With r2SCAN+D3(BJ), we obtain for HgSe [Pnma] a cell volume of 221.2 Å³ and a number of formula units Z of 4.

Calculations on orthorhombic KCuAu4 [Cmmm] with r2SCAN yield a cell volume of 242.2 Å³ and a number of formula units Z of 2.

With r2SCAN, we obtain for orthorhombic CaTi2N3 [Immm] a cell volume (Z = 2) of 142.9 Å³.

With r2SCAN+SOC, we obtain for OsPdBi [F-43m] a cell volume (12 atoms) of 243.3 Å³.

With PBEsol, we obtain for orthorhombic Au2CdPbS4 [Pmn21] a cell volume of 383.8 Å³ and a number of atoms in the cell of 16.

Calculations on CdZn2Te3 [P3m1] with PET-OMat-S (machine-learned potential) yield a cell volume (Z = 1) of 190.4 Å³ and a volume per atom of 31.74 Å³.

With r2SCAN, we obtain for BeH2 [Cmce] a cell volume (24 atoms) of 234.0 Å³.

With HSE06, we obtain for tetragonal MgZn4Se2Te3 [I-4m2] a cell volume (20 atoms) of 545.6 Å³.

Calculations on monoclinic In3GaAsSb3 [Pm] with r2SCAN yield a cell volume of 255.4 Å³ and a number of formula units Z of 1.

With r2SCAN+D4, we obtain for Al2NbO5F [C2/m] a cell volume of 396.0 Å³, a number of formula units Z of 4 and a volume per atom of 11.00 Å³.

Calculations on Hf4Pt3Au [Pm] with BEEF-vdW yield a cell volume of 154.6 Å³ and a number of atoms in the cell of 8.

Calculations on Zr2Nb2MoN6 [Cmcm] with r2SCAN yield a cell volume (44 atoms) of 507.3 Å³.

With r2SCAN, we obtain for Cu3AsO4 [P-43m] a cell volume of 95.92 Å³ and a number of atoms in the cell of 8.

With r2SCAN, we obtain for orthorhombic Ca2Nb2SnGe [Cmcm] a cell volume of 564.7 Å³ and a number of atoms in the cell of 24.

Calculations on monoclinic LuSc3Hf2C4 [C2] with PET-MAD-S 1.6 (machine-learned potential) yield a cell volume (Z = 2) of 312.6 Å³.

Calculations on hexagonal B2NP [P-6m2] with GFN1-xTB (tight binding) (remark: doubtful: it relaxed to a cell whose proportions differ from the given one's by over 8%) yield a cell volume (Z = 1) of 46.94 Å³ and a volume per atom of 11.74 Å³.

With PET-OMat-S (machine-learned potential), we obtain for rhombohedral Hf2ZrTiO8 [R3m] a cell volume (hexagonal axes, 36 atoms) of 381.5 Å³ and a volume per atom of 10.60 Å³.

Calculations on MnCl3 [R-3] with rev-vdW-DF2 yield a cell volume (hexagonal axes, 24 atoms) of 538.0 Å³ and a volume per atom of 22.42 Å³.

Calculations on tetragonal Zr2Nb4In [I4/mmm] with r2SCAN+rVV10 yield a cell volume of 275.8 Å³ and a number of atoms in the cell of 14.

Calculations on tetragonal GdYV2O8 [I-4m2] with r2SCAN yield a cell volume (24 atoms) of 324.7 Å³ and a volume per atom of 13.53 Å³.

With PET-OMat-S (machine-learned potential), we obtain for trigonal MgMn2P2 [P-3m1] a cell volume (Z = 1) of 76.83 Å³ and a volume per atom of 15.37 Å³.

Calculations on tetragonal Mg3Pt2Ag [P4/mmm] with HSE06 yield a cell volume (Z = 1) of 98.85 Å³.

With MS1, we obtain for trigonal Mg2Cu [P-3m1] a cell volume (Z = 2) of 111.0 Å³ and a volume per atom of 18.49 Å³.

Calculations on CuNbO3 [P21/c] with SevenNet-0 (machine-learned potential) yield a cell volume of 230.7 Å³ and a number of formula units Z of 4.